DFT results

With r²SCAN, we obtain for Pt8Cu2In (C2/m) a ρλ figure of merit along the worst transport axis of 19.9 ×10⁻¹⁶ Ω m².

With r²SCAN, we obtain for yttrium iridium silicide (Y3Ir2Si3) (Cmcm) a ρλ figure of merit along the worst transport axis of 43.0 ×10⁻¹⁶ Ω m².

With r²SCAN, we obtain for the Y-Pt-Al compound YPtAl3 (P21/m) a ρλ figure of merit along the worst transport axis of 31.2 ×10⁻¹⁶ Ω m².

Calculations on the Cu-Au-Ga compound Cu2Au6Ga (P42/mnm) with r²SCAN yield a ρλ figure of merit along the worst transport axis of 13.1 ×10⁻¹⁶ Ω m².

With r²SCAN, we obtain for the Sr-Fe-Al compound SrFe2Al3 (Cmcm) a ρλ figure of merit along the worst transport axis of 74.7 ×10⁻¹⁶ Ω m².

Calculations on the Ba-Ir-Pt-In compound Ba8IrPt2In (P2/m) with r²SCAN yield a ρλ figure of merit along the worst transport axis of 76.8 ×10⁻¹⁶ Ω m² and a transport spin polarization of -6 %.

Calculations on Ru3Ir5 (Cmmm) with r²SCAN yield a ρλ figure of merit along the worst transport axis of 4.47 ×10⁻¹⁶ Ω m².

With r²SCAN, we obtain for the La-Pt-In compound La8PtIn2 (C2/m) a ρλ figure of merit along the worst transport axis of 38.8 ×10⁻¹⁶ Ω m².

Calculations on Sc6C2NS3 (C2/m) with r²SCAN yield a ρλ figure of merit along the worst transport axis of 30.3 ×10⁻¹⁶ Ω m².

Calculations on the Hf-Rh-Cu compound Hf2RhCu (P4/mmm) with r²SCAN yield a ρλ figure of merit along the worst transport axis of 11.7 ×10⁻¹⁶ Ω m².

Calculations on rhodium platinum germanide (RhPtGe2) (Pmc21) with r²SCAN yield a ρλ figure of merit along the worst transport axis of 49.7 ×10⁻¹⁶ Ω m².

With r²SCAN, we obtain for cobalt palladium antimonide (Co3PdSb12) (R-3) a ρλ figure of merit along the worst transport axis of 60.0 ×10⁻¹⁶ Ω m² and a transport spin polarization of 73 %.

With r²SCAN, we obtain for the Ca-Cu-Cd compound CaCu9Cd2 (P4/mbm) a ρλ figure of merit along the worst transport axis of 13.6 ×10⁻¹⁶ Ω m².

With r²SCAN, we obtain for Y3IrPtAl2Sn2 (Amm2) a ρλ figure of merit along the worst transport axis of 35.0 ×10⁻¹⁶ Ω m².

Calculations on the La-Au-In-Sn compound LaAu2InSn (P4/nmm) with r²SCAN yield a ρλ figure of merit along the worst transport axis of 22.9 ×10⁻¹⁶ Ω m².

Calculations on Sr3AgAl4 (Pmmn) with r²SCAN yield a ρλ figure of merit along the worst transport axis of 227 ×10⁻¹⁶ Ω m².

With r²SCAN, we obtain for Ce2Rh2Ga (P-1) a ρλ figure of merit along the worst transport axis of 40.3 ×10⁻¹⁶ Ω m².

With r²SCAN, we obtain for the Nb-Au compound NbAu8 (I4/mmm) a ρλ figure of merit along the worst transport axis of 15.9 ×10⁻¹⁶ Ω m².

With r²SCAN, we obtain for ZrAg2Au (I-4m2) a ρλ figure of merit along the worst transport axis of 17.7 ×10⁻¹⁶ Ω m².

Calculations on YPd2GeSi (P4/nmm) with r²SCAN yield a ρλ figure of merit along the worst transport axis of 17.4 ×10⁻¹⁶ Ω m².

Calculations on the La-Ag-Al compound La2AgAl7 (P-4m2) with r²SCAN yield a ρλ figure of merit along the worst transport axis of 51.3 ×10⁻¹⁶ Ω m².

Calculations on the Nb-Sn compound NbSn2 (P6222) with r²SCAN yield a ρλ figure of merit along the worst transport axis of 22.5 ×10⁻¹⁶ Ω m².

Calculations on BaSrPt2Sn4 (Amm2) with r²SCAN yield a ρλ figure of merit along the worst transport axis of 27.3 ×10⁻¹⁶ Ω m².

Calculations on Y5AuZn4 (P4/mmm) with r²SCAN yield a ρλ figure of merit along the worst transport axis of 20.2 ×10⁻¹⁶ Ω m².

Calculations on Ag4Zn3Al (I4/mmm) with r²SCAN yield a ρλ figure of merit along the worst transport axis of 10.8 ×10⁻¹⁶ Ω m².

With r²SCAN, we obtain for Gd2CBr (P63/mmc) a ρλ figure of merit along the worst transport axis of 147 ×10⁻¹⁶ Ω m² and a transport spin polarization of 22 %.

Calculations on the Y-Bi compound Y5Bi (Cmmm) with r²SCAN yield a ρλ figure of merit along the worst transport axis of 28.6 ×10⁻¹⁶ Ω m² and a transport spin polarization of 14 %.

Calculations on Sr2Pd3SnAs4 (P-4m2) with r²SCAN yield a ρλ figure of merit along the worst transport axis of 71.1 ×10⁻¹⁶ Ω m².

Calculations on the Sc-Al compound Sc3Al5 (Pnma) with r²SCAN yield a ρλ figure of merit along the worst transport axis of 27.4 ×10⁻¹⁶ Ω m².

Calculations on the Mg-Ag-In compound Mg5Ag2In2 (Cmce) with r²SCAN yield a ρλ figure of merit along the worst transport axis of 16.1 ×10⁻¹⁶ Ω m².

Calculations on the Zr-Pt-Zn compound ZrPt2Zn2 (P21/m) with r²SCAN yield a ρλ figure of merit along the worst transport axis of 24.2 ×10⁻¹⁶ Ω m².

With r2SCAN+rVV10, we obtain for IrTeSe (P3m1) a ρλ figure of merit along the worst transport axis of 19.4 ×10⁻¹⁶ Ω m².